DFT results

Crystal & Symmetry & Method & Result \\
\hline
calcium yttrium manganese oxide (CaYMn2O6) & Pmn21, orthorhombic & r²SCAN+U & shear modulus 78.2 GPa; Young's modulus 206 GPa; Poisson ratio 0.32; density 5.15 g/cm³; hydrostatic bulk modulus 187 GPa; universal anisotropy index 0.41 \\
MoRh5 & P-62m & DFT-r2SCAN & shear modulus 126 GPa; Young's modulus 330 GPa \\
ZrGeTe4 & Cmc21, orthorhombic & r²SCAN+rVV10 & shear modulus 20.0 GPa; Young's modulus 48.6 GPa; Poisson ratio 0.21; density 6.23 g/cm³; hydrostatic bulk modulus 25.6 GPa; universal anisotropy index 0.94 \\
palladium chromium telluride (PdCrTe3) & R-3, rhombohedral & DFT-r2SCAN & shear modulus 19.8 GPa; Young's modulus 53.8 GPa; Poisson ratio 0.36; density 7.22 g/cm³; hydrostatic bulk modulus 62.5 GPa; universal anisotropy index 0.57 \\
strontium calcium telluride (SrCa5Te6) & C2/m, monoclinic & r²SCAN+rVV10 & shear modulus 26.5 GPa; Young's modulus 65.3 GPa; Poisson ratio 0.23; density 4.45 g/cm³; hydrostatic bulk modulus 40.7 GPa; universal anisotropy index 0.65 \\
C16H10N4 & P-1 & r²SCAN+rVV10 & shear modulus 7.0 GPa; Young's modulus 18.1 GPa; Poisson ratio 0.30; density 1.55 g/cm³; hydrostatic bulk modulus 11.7 GPa; universal anisotropy index 10 \\
BiPaS4 & C2/m & r²SCAN+rVV10 & shear modulus 17.1 GPa; Young's modulus 43.4 GPa; Poisson ratio 0.27; density 5.77 g/cm³; hydrostatic bulk modulus 22.8 GPa; universal anisotropy index 5.7 \\
copper gold silicide (Cu6AuSi) & Amm2, orthorhombic & DFT-r2SCAN & shear modulus 44.8 GPa; Young's modulus 123 GPa; Poisson ratio 0.37; density 10.2 g/cm³; hydrostatic bulk modulus 161 GPa; universal anisotropy index 1.6 \\
NaPtAlO4 & Imma & r²SCAN+rVV10 & shear modulus 61 GPa; Young's modulus 162 GPa \\
magnesium zirconium nitride (MgZr2N3) & P-3m1, trigonal & r²SCAN+rVV10 & shear modulus 149 GPa; Young's modulus 362 GPa \\
spinel cadmium manganite & - & r²SCAN+U & shear modulus 38.9 GPa; Young's modulus 106 GPa; Poisson ratio 0.37; density 5.66 g/cm³; hydrostatic bulk modulus 131 GPa; universal anisotropy index 2.4 \\
HfNiCuAl intermetallic & F-43m, cubic & DFT-r2SCAN & shear modulus 60.4 GPa; Young's modulus 161 GPa; Poisson ratio 0.33; density 9.60 g/cm³; hydrostatic bulk modulus 162 GPa; universal anisotropy index 0.51 \\
Eu2SiO3Cl2 & I4/m & DFT-r2SCAN & shear modulus 24.6 GPa; Young's modulus 65.4 GPa; Poisson ratio 0.33; density 5.08 g/cm³; hydrostatic bulk modulus 62.9 GPa; universal anisotropy index 0.88 \\
La5Pt2Sn intermetallic & I4/mcm, tetragonal & DFT-r2SCAN & shear modulus 15.8 GPa; Young's modulus 43.1 GPa; Poisson ratio 0.37; density 8.33 g/cm³; hydrostatic bulk modulus 53.2 GPa; universal anisotropy index 0.26 \\
MgIr3Si7 & R-3c & DFT-r2SCAN & shear modulus 89.3 GPa; Young's modulus 231 GPa; Poisson ratio 0.29; density 8.14 g/cm³; hydrostatic bulk modulus 183 GPa; universal anisotropy index 0.08 \\
rhombohedral perovskite AlBiO3 & - & DFT-r2SCAN & shear modulus 72 GPa; Young's modulus 183 GPa \\